Crystal & Symmetry & System & Method & Remark & Result \\
\hline
tetragonal Sc$_{4}$AsSe$_{3}$ & #139 & - & r2SCAN & - & reflectance at 450 nm 22 %; reflectance at 550 nm 13 %; reflectance at 633 nm 19 %; reflectance at 650 nm 24 % \\
trigonal Ga$_{6}$N$_{2}$P$_{3}$As & #156 & (0001) biaxial strain, ε = +1% & PBEsol & - & V/N 18 A^3/atom \\
monoclinic potassium lanthanum terbium selenide (K$_{3}$LaTb$_{2}$Se$_{6}$) & #12 & - & r²SCAN+rVV10 & 4f levels left out & hull distance 5 meV/atom; mass density 4.88 g cm⁻³ \\
SrPd4Zn6 & P-6m2 & - & r2SCAN & - & density of states at the Fermi level 0.42 per eV per atom \\
rhombohedral sodium titanium fluoride (Na$_{3}$TiF$_{7}$) & #160 & - & PET-MAD-S 1.6+D3(BJ) (machine-learned potential) & - & V/N 12 A^3/atom \\
Ag2CdIBr3 & P1 & - & r²SCAN+rVV10 & - & minimum Cd–Br interatomic distance 2.62 Å; minimum Ag–Br interatomic distance 2.67 Å; minimum Cd–I interatomic distance 2.78 Å \\
Rb2VCl4F2 & C2/m & - & r²SCAN+U+rVV10 shifted to the HSE06 gap & - & real part of the refractive index at 589 nm with the electric field 9° off the a axis 1.69; refractive index for 589 nm light polarised parallel to the b-axis 1.80; refractive index at 589 nm for light polarized nearly perpendicular to the ab plane 1.81 \\
monoclinic Ge$_{4}$Sb$_{2}$Te$_{5}$Se & #6 & - & HISS+SOC & doubtful: it includes the strain energy of another functional's geometry & excess enthalpy over a mechanical mixture of P21/m Ge$_{2}$SbSe$_{3}$ and P21/m Ge$_{2}$SbTe$_{3}$ -1.097 meV/atom \\
(001)-oriented orthorhombic GdSAt surface & #59 & treated as non-magnetic & r²SCAN+rVV10 & - & surface ionization potential (IP) 6.4 eV \\
orthorhombic gadolinium osmium boride (GdOs$_{2}$B$_{2}$) & #70 & - & r2SCAN & - & computed VBM–CBM gap 0.0 eV \\
orthorhombic Ca$_{3}$H$_{5}$Br & #63 & - & r2SCAN & - & n(H 1s) per atom summed over filled states 1.7; occupied H 1s band centre relative to the VBM -2.42 eV; n(Br 4p) per atom summed over filled states 5.7; occupied Br 4p band centre relative to the VBM -4.05 eV \\
MgCd2Zn2Se5 & I-4m2 & - & vdW-DF3-opt2 & - & hole effective mass (harmonic mean over directions) 0.233 m₀ \\
tetragonal yttrium iron silicide (YFeSi$_{3}$) & #107 & - & r²SCAN with the RPA's correction & - & average E$_{f}$ of a set of vacancies after RPA correction 1.66 eV \\
trigonal cesium calcium promethium bromide (CsCaPmBr$_{6}$) & #163 & - & r²SCAN+rVV10 & - & ΔH$_{f}$ -2.2 eV/atom \\
hexagonal RbPbIO$_{6}$ & #182 & - & r2SCAN & signs depend on the cell's orientation & ionic contribution to the electro-optic coefficient r$_{41}$ 0.74 pm/V \\
tetragonal V-Al compound V$_{5}$Al$_{4}$ & #139 & - & r2SCAN & - & logarithmic derivative of the magnetic moment with respect to volume 9.54; bulk modulus (K) 129 GPa \\